DFT results

InBAl8As6Sb4 [Pm]
functional: PET-OMAD-S (machine-learned potential)
unit-cell volume: 493.1 Å³
number of formula units Z: 1

NaBiCu2O4 [Cmcm]
functional: r²SCAN
unit-cell volume (Z = 4): 416.6 Å³